Formula; Symmetry; Functional; Result
LiCu2Se2; P-3m1; DFT-r2SCAN; (Vxx − Vyy)/Vzz at the Se site 0.00
Ca3BiBr3; Pm-3m; r2SCAN+rVV10; "(Vxx − Vyy)/Vzz at the Br site 0.00; magnitude of the Br quadrupole coupling constant 93.1 MHz; position of the highest-frequency peak in the bromine NQR spectrum 46.5 MHz"